Calculated properties

Task: estimate the r²SCAN result for TaPd23Sb12Te12 (space group R3, No. 146).
Answer: conventional cell volume (hexagonal axes) 3080 Å³ and number of formula units Z 3

Q: What does GGA-PBE give for Si3Ge5 (space group P-43m, No. 215)?
A: The cell volume (8 atoms) is 180.7 Å³.

Task: estimate the GGA-PBEsol result for CsRb2P (space group Fm-3m, No. 225).
Answer: cell volume V 572.4 Å³, number of atoms in the cell 16 and volume per atom 35.77 Å³

Q: What does rev-vdW-DF2 give for h-BN?
A: The cell volume (4 atoms) is 35.72 Å³.

Task: estimate the GGA-PBEsol result for CdZnSc4O8 (space group F-43m).
Answer: volume of the conventional unit cell (56 atoms) 693.4 Å³

Task: estimate the GGA-PBE result for AuCu3-type GdSn3.
Answer: conventional cell volume (Z = 1) 106.0 Å³

Q: What does HSE give for V3CrW2 (space group Amm2, No. 38)?
A: The unit cell volume (12 atoms) is 162.7 Å³.

Q: What does AM05 give for diamond-cubic Ge?
A: The unit-cell volume (8 atoms) is 185.9 Å³ and the volume per atom is 23.24 Å³.

Q: What does GGA-PBEsol give for Sc2Ti2BiSb (space group I4mm)?
A: The unit-cell volume is 250.2 Å³, the number of atoms in the cell is 12 and the volume per atom is 20.85 Å³.

Q: What does GGA-PBEsol give for Ta2WCN2 (space group P-6m2, No. 187)?
A: The cell volume is 63.88 Å³ and the number of formula units Z is 1.

Q: What does LDA give for Ba4S3Te (space group Pmmm, No. 47)?
A: The unit cell volume is 267.1 Å³, the number of atoms in the cell is 8 and the volume per atom is 33.38 Å³.

Q: What does GGA-PBE give for SiGe (space group P-6m2, No. 187)?
A: The unit cell volume (4 atoms) is 87.77 Å³.

Task: estimate the MACE-MPA-0 (machine-learned potential) result for Co2NiAg (space group Pmm2, No. 25).
Answer: cell volume 51.28 Å³ and number of formula units Z 1

Q: What does r2SCAN-L give for LaRu2Si2N (space group I4/mmm)?
A: The unit cell volume (12 atoms) is 193.5 Å³ and the volume per atom is 16.13 Å³.

Task: estimate the BEEF-vdW result for NaBrF2 (space group P63/mmc, No. 194).
Answer: cell volume V (8 atoms) 155.8 Å³ and volume per atom 19.48 Å³

Q: What does GGA-PBEsol give for HgCd3Se2Te2 (space group R3m, No. 160)?
A: The conventional cell volume (hexagonal axes) is 753.0 Å³, the number of formula units Z is 3 and the volume per atom is 31.38 Å³.

Q: What does r2SCAN+rVV10 give for Ba3La2Ge2S4 (space group R-3m, No. 166)?
A: The cell volume (hexagonal axes, Z = 3) is 928.6 Å³.

Q: What does r²SCAN give for TaMnRu2 (space group P4/mmm)?
A: The unit cell volume (4 atoms) is 58.68 Å³.

Q: What does GGA-PBE give for LaYO3 (space group P3m1)?
A: The unit-cell volume is 76.02 Å³ and the number of formula units Z is 1.

Task: estimate the HSEsol result for Ag2HgGeSeS3 (space group Cm, No. 8).
Answer: conventional cell volume 370.1 Å³, number of atoms in the cell 16 and volume per atom 23.13 Å³

Q: What does r2SCAN+rVV10 give for CaBi2Te4 (space group R-3m)?
A: The unit cell volume (hexagonal axes, 21 atoms) is 723.2 Å³.

Task: estimate the GGA-PBEsol result for L12 NbRu3.
Answer: cell volume V 57.13 Å³, number of formula units Z 1 and volume per atom 14.28 Å³

Task: estimate the GGA-PBEsol result for WTaC2 (space group P3m1).
Answer: unit cell volume (Z = 1) 52.58 Å³ and volume per atom 13.15 Å³

Q: What does optB88-vdW give for NbRuP (space group F-43m, No. 216)?
A: The unit cell volume (Z = 4) is 201.7 Å³ and the volume per atom is 16.81 Å³.

Q: What does LDA give for HNiO2 (space group Cmcm)?
A: The volume of the unit cell is 119.6 Å³ and the number of formula units Z is 4.

Task: estimate the r2SCAN+rVV10 result for alpha-PbO (space group P4/nmm, No. 129).
Answer: volume of the unit cell 79.32 Å³ and number of formula units Z 2

Q: What does MS0 give for IrNiCu (space group I4mm, No. 107)?
A: The cell volume (6 atoms) is 71.23 Å³.

Q: What does r²SCAN give for LiRhIn2 (space group Fm-3m)?
A: The cell volume is 269.9 Å³ and the number of formula units Z is 4.

Task: estimate the r2SCAN+rVV10 result for WSTe (space group P-6m2).
Answer: unit cell volume 129.1 Å³, number of atoms in the cell 6 and volume per atom 21.52 Å³

Task: estimate the r2SCAN+rVV10 result for SrPtZn (space group P4/nmm).
Answer: volume of the conventional unit cell 134.6 Å³ and number of formula units Z 2

Q: What does r²SCAN give for chalcopyrite CdSiAs2?
A: The unit cell volume (16 atoms) is 382.6 Å³.

Task: estimate the HSE result for ZrCuSn (space group P63mc, No. 186).
Answer: cell volume V 112.4 Å³ and number of atoms in the cell 6